Calculated properties

Formula; Symmetry; Method; Result
V4O5F7; P1; Boltzmann equation in the hybrid HSE06; "share of the lattice thermal conductivity that is tunnelling between modes at 300 K by the Boltzmann equation in HSE06 14.91 %; mean width of the phonons, as a share of their frequency, at 300 K by the Boltzmann equation in HSE06 2.36 %"
TiGeO4; Cmmm; Boltzmann equation in the hybrid HSE06; "share of the lattice thermal conductivity that is tunnelling between modes at 300 K by the Boltzmann equation in HSE06 2.56 %; ratio of the best direction's lattice thermal conductivity to the worst's at 300 K by the Boltzmann equation in HSE06 1.93; lattice thermal conductivity in its worst direction at 300 K by the Boltzmann equation in HSE06 13.90 W/(m K); mean width of the phonons, as a share of their frequency, at 300 K by the Boltzmann equation in HSE06 2.40 %; mean lattice thermal conductivity at 300 K by the Boltzmann equation in HSE06 18.97 W/(m K); mean lattice thermal conductivity in HSE06 at 300 K in grains of 20 nm 8.49 W/(m K)"